DFT results

| formula | symmetry | functional | vibrational entropy (50 K) [J/(mol K)] | vibrational entropy (100 K) [J/(mol K)] | vibrational entropy (200 K) [J/(mol K)] | vibrational entropy (298 K) [J/(mol K)] | vibrational entropy (600 K) [J/(mol K)] | vibrational entropy (1000 K) [J/(mol K)] |
|---|---|---|---|---|---|---|---|---|
| CuZn2F8 | C2/m | r2SCAN | 20 | 69 | 177 | 264 | 439 | 575 |
| SbO(PO4) | C2/c | r2SCAN | 5.6 | 23.8 | 67.2 | 106.4 | 199.5 | 280.7 |
| Ba3Si2B6O16 | P-1 | r2SCAN | 32 | 105 | 256 | 392 | 729 | 1034 |
| MgGaAlTeSe3 | P1, triclinic | r²SCAN+rVV10 | 34.3 | 90.3 | 179.2 | 241.5 | 358.4 | 446.6 |
| ThOTe | P4/nmm, tetragonal | r²SCAN+rVV10 | 12.3 | 36.6 | 74.1 | 100.2 | 150.0 | 187.5 |
| BaZn2(PO4)2 | P2_1/c, monoclinic | r2SCAN | 30 | 86 | 186 | 265 | 445 | 597 |
| Li2GeF6 | P321, trigonal | r2SCAN | 10.8 | 41.4 | 115.2 | 179.1 | 317.7 | 427.5 |
| ordered Ba0.8Sr0.2O | I4/m, tetragonal | r2SCAN | 8.4 | 25.0 | 51.4 | 69.4 | 103.0 | 128.2 |